First-principles data

When Rb2TiIrO6 (Cmc2_1, no. 36) is calculated with DFT (r2SCAN), the formation energy ΔEcp relative to the most competing phases is 44 meV atom⁻¹.
When barium hexafluorosilicate (BaSiF6) (R-3, no. 148) is calculated with r2SCAN+rVV10, the formation energy ΔEcp relative to the most competing phases is -184 meV atom⁻¹.
We ran r2SCAN+rVV10 on NaNb(AsO4)2 (C2/m, no. 12) and found that its formation energy ΔEcp relative to the most competing phases is 52 meV atom⁻¹.
We ran DFT (r2SCAN) on V3BC (Cmcm) and found that its formation energy ΔEcp relative to the most competing phases is 118 meV atom⁻¹, its cohesive energy per atom is 6.15 eV atom⁻¹ and its Fermi-level density of states is 0.63 per eV per atom.
We ran DFT (r2SCAN) on Ga3O3(BO3) (P6_3/m, no. 176) and found that its formation energy ΔEcp relative to the most competing phases is 34 meV atom⁻¹.
When CeFe8Ni4 (I4/mmm, no. 139) is calculated with DFT (r2SCAN), the formation energy ΔEcp relative to the most competing phases is 48 meV atom⁻¹ and the Fermi-level density of states is 0.60 per eV per atom.
We ran DFT (r2SCAN) on PbBi2O3(TeO3) (Cmc2_1, no. 36) and found that its formation energy ΔEcp relative to the most competing phases is 21 meV atom⁻¹.
When SiAsH (R-3, no. 148) is calculated with r2SCAN+rVV10, the formation energy ΔEcp relative to the most competing phases is 40 meV atom⁻¹.
When Ge2SiH (P-1, no. 2) is calculated with r2SCAN+rVV10, the formation energy ΔEcp relative to the most competing phases is 30 meV atom⁻¹.
When bismuth ferrite (BiFeO3) (Cm, no. 8) is calculated with DFT (r2SCAN), the formation energy ΔEcp relative to the most competing phases is 4 meV atom⁻¹.
When silver perrhenate (AgReO4) (Cmcm, no. 63) is calculated with DFT (r2SCAN), the formation energy ΔEcp relative to the most competing phases is 23 meV atom⁻¹.
When TlBaScBr6 (Pc, no. 7) is calculated with r2SCAN+rVV10, the formation energy ΔEcp relative to the most competing phases is -5 meV atom⁻¹.
When W3Ni3SiP2 (P-62m) is calculated with DFT (r2SCAN), the formation energy ΔEcp relative to the most competing phases is 70 meV atom⁻¹.
When Rb2PtC2 (P-3m1, no. 164) is calculated with r2SCAN+rVV10, the formation energy ΔEcp relative to the most competing phases is -34 meV atom⁻¹.
When Hg2UO4 (R-3m, no. 166) is calculated with r2SCAN+rVV10, the formation energy ΔEcp relative to the most competing phases is 8 meV atom⁻¹.
When Ag3SCl (R3, no. 146) is calculated with r2SCAN+rVV10, the formation energy ΔEcp relative to the most competing phases is 27 meV atom⁻¹.